Calculated properties

- Ba2GaAl (Cmcm): DFT-r2SCAN conventional cell volume 503.5 Å³, number of formula units Z 4
- LuCsTe2 (P63/mmc, no. 194): r2SCAN+rVV10 unit cell volume (8 atoms) 298.7 Å³
- FrMgF3 (Pm-3m): DFT-HSE06 unit-cell volume (5 atoms) 78.15 Å³
- Pd2Lu5Sb (I4/mcm, no. 140): DFT-r2SCAN unit-cell volume (32 atoms) 758.7 Å³